{"formula": "orthorhombic AmP₂O₇", "sg": "Pca2₁", "xc": "r²SCAN", "unit cell volume (80 atoms) [Å³]": 1254, "volume per atom [Å³]": 15.68}
{"formula": "Cu2CdGeTe2S2", "sg": "Pmn21", "xc": "r²SCAN", "cell volume V [Å³]": 382.1, "number of formula units Z": 2, "volume per atom [Å³]": 23.88}
{"formula": "orthorhombic CoAlB (cobalt aluminum boride)", "sg": "Pmmm", "xc": "r²SCAN", "cell volume [Å³]": 115.2, "number of atoms in the cell": 12}
{"formula": "ZrPtSi2", "sg": "Pmn21", "xc": "rVV10", "conventional cell volume [Å³]": 129.5, "number of formula units Z": 2}